DFT results

Formula, Symmetry, Theory, Permittivity at 633 nm (ε1), Permittivity at 633 nm (ε2)
Y3Ag2Ga3, Cmcm, r2SCAN, -3.3, 13
Al6CaGa2, P4/mmm, r2SCAN, -18, 43
LiSnN, C2/m, r2SCAN+rVV10, 8.5, 7.6
Ir3ScZr2, P4/mmm, r2SCAN, -4.2, 14